{"formula": "LiRuO3", "sg": "R3c", "xc": "DFT (r2SCAN)", "volume of the conventional unit cell (hexagonal axes, Z = 6) [Å³]": 293.7}
{"formula": "AuSO3", "sg": "P21/m", "xc": "PBE+D3(BJ)", "volume of the conventional unit cell (Z = 4) [Å³]": 280.3}
{"formula": "monoclinic InAl3Ga2N6", "sg": "Cm, no. 8", "xc": "DFT (r2SCAN)", "volume of the conventional unit cell [Å³]": 275.1, "number of formula units Z": 2}
{"formula": "moncheite (platinum ditelluride)", "xc": "rev-vdW-DF2", "volume of the conventional unit cell (3 atoms) [Å³]": 78.95}
{"formula": "orthorhombic beryllium imide (BeNH)", "sg": "Pmn21, no. 31", "xc": "DFT (r2SCAN)", "volume of the conventional unit cell [Å³]": 51.30, "number of atoms in the cell": 6}
{"formula": "hexagonal Hf2Ta2Al3", "sg": "P6/mmm, no. 191", "xc": "BLYP", "volume of the conventional unit cell [Å³]": 129.6, "number of formula units Z": 1}
{"formula": "orthorhombic Hf3Co3Ni3In2Ga", "sg": "Imm2, no. 44", "xc": "PET-OMat-S (machine-learned potential)", "volume of the conventional unit cell [Å³]": 357.3, "number of atoms in the cell": 24}
{"formula": "cubic NbPtTl", "sg": "F-43m, no. 216", "xc": "DFT (r2SCAN)", "volume of the conventional unit cell (12 atoms) [Å³]": 248.9}
{"formula": "tetragonal Ni3Cu", "sg": "I4/mmm, no. 139", "xc": "DFT (r2SCAN)", "volume of the conventional unit cell (Z = 2) [Å³]": 85.68}
{"formula": "FeI2", "sg": "P-3m1", "xc": "HSE06+D3", "remark": "D3 may have made this false", "volume of the conventional unit cell [Å³]": 90.81, "number of atoms in the cell": 3}
{"formula": "hexagonal SrZrNi2As2", "sg": "P63/mmc, no. 194", "xc": "r2SCAN+rVV10", "volume of the conventional unit cell (Z = 2) [Å³]": 219.8}
{"formula": "monoclinic Sc2Ti2Ir3", "sg": "C2/m, no. 12", "xc": "DFT (r2SCAN)", "volume of the conventional unit cell (Z = 2) [Å³]": 245.5, "volume per atom [Å³]": 17.53}
{"formula": "triclinic Na2H4Te2O7", "sg": "P-1, no. 2", "xc": "r2SCAN+rVV10", "volume of the conventional unit cell (30 atoms) [Å³]": 373.2, "volume per atom [Å³]": 12.44}
{"formula": "TlNbO4", "sg": "P2/c", "xc": "vdW-DF2", "volume of the conventional unit cell (Z = 2) [Å³]": 168.2}
{"formula": "trigonal GeSi5", "sg": "P3m1, no. 156", "xc": "PET-OMat-S (machine-learned potential)", "volume of the conventional unit cell (6 atoms) [Å³]": 125.3, "volume per atom [Å³]": 20.89}
{"formula": "Ru4NiRh3P4", "sg": "P-43m", "xc": "r2SCAN+rVV10", "volume of the conventional unit cell (Z = 1) [Å³]": 163.9, "volume per atom [Å³]": 13.66}
{"formula": "monoclinic Hf3Nb2C4", "sg": "C2/m, no. 12", "xc": "PET-MAD-S 1.6 (machine-learned potential)", "volume of the conventional unit cell (Z = 2) [Å³]": 237.3, "volume per atom [Å³]": 13.18}
{"formula": "tetragonal La2Pt4ZnSn3", "sg": "P-4m2, no. 115", "xc": "DFT (r2SCAN)", "volume of the conventional unit cell [Å³]": 220.2, "number of formula units Z": 1}
{"formula": "trirutile cobalt tantalate", "xc": "PBE+D3", "remark": "D3 may have made this false", "volume of the conventional unit cell (18 atoms) [Å³]": 209.2, "volume per atom [Å³]": 11.62}
{"formula": "orthorhombic LaYNiCu", "sg": "Amm2, no. 38", "xc": "DFT (r2SCAN)", "volume of the conventional unit cell [Å³]": 178.6, "number of atoms in the cell": 8}
{"formula": "trigonal Mg2O", "sg": "P-3m1, no. 164", "xc": "DFT (r2SCAN)", "volume of the conventional unit cell [Å³]": 1043, "number of atoms in the cell": 78}
{"formula": "orthorhombic manganese(II) carbonate (MnCO3)", "sg": "Pnma, no. 62", "xc": "r2SCAN+U", "volume of the conventional unit cell (20 atoms) [Å³]": 198.6}
{"formula": "rhombohedral H3OI", "sg": "R3m, no. 160", "xc": "DFT (LDA)", "remark": "doubtful: it relaxed to a cell whose proportions differ from the given one's by over 8%", "volume of the conventional unit cell (hexagonal axes) [Å³]": 220.1, "number of atoms in the cell": 15}
{"formula": "monoclinic Ba6RhAs2Br3", "sg": "C2/m, no. 12", "xc": "r2SCAN+rVV10", "volume of the conventional unit cell [Å³]": 880.6, "number of atoms in the cell": 24}
{"formula": "Li4GeSe4", "sg": "Cmcm", "xc": "DFT (r2SCAN)", "volume of the conventional unit cell [Å³]": 789.8, "number of atoms in the cell": 36}
{"formula": "orthorhombic Sn2Ge3", "sg": "Imma, no. 74", "xc": "PET-OMAD-S (machine-learned potential)", "volume of the conventional unit cell [Å³]": 547.8, "number of formula units Z": 4, "volume per atom [Å³]": 27.39}
{"formula": "rhombohedral GeBi2Te4", "sg": "R-3m, no. 166", "xc": "GFN1-xTB (tight binding)", "volume of the conventional unit cell (hexagonal axes, Z = 3) [Å³]": 590.7}
{"formula": "orthorhombic Sr2CrAlO5", "sg": "Ima2, no. 46", "xc": "PBE+U", "volume of the conventional unit cell [Å³]": 480.6, "number of atoms in the cell": 36}
{"formula": "orthorhombic Zr2FeNiGa2", "sg": "Pmn21, no. 31", "xc": "DFT (PBE)", "volume of the conventional unit cell [Å³]": 190.9, "number of formula units Z": 2}
{"formula": "monoclinic Li2BiSbSe4", "sg": "P21/m, no. 11", "xc": "r2SCAN+rVV10", "volume of the conventional unit cell (16 atoms) [Å³]": 413.1, "volume per atom [Å³]": 25.82}
{"formula": "orthorhombic Ag2PtZrO5", "sg": "Cmcm, no. 63", "xc": "DFT (r2SCAN)", "volume of the conventional unit cell (Z = 8) [Å³]": 978.5}
{"formula": "tetragonal CdIn2GeN4", "sg": "I-42m, no. 121", "xc": "r2SCAN+rVV10", "volume of the conventional unit cell (Z = 2) [Å³]": 227.0}